Calculated properties

Formula, Symmetry, Method, Result
FeSe, P2/c, r2SCAN+rVV10, theoretical minimum direct band gap 0.14 eV
calcite-type aluminum orthoborate, -, HSE06, theoretical minimum direct band gap 8.07 eV
phosphorus heptabromide, #62, HSE06, theoretical minimum direct band gap 2.41 eV; theoretical electronic band gap Eg with SOC included 2.33 eV
C44H26, P-1, HSE06, theoretical minimum direct band gap 2.46 eV; theoretical electronic band gap Eg with SOC included 2.43 eV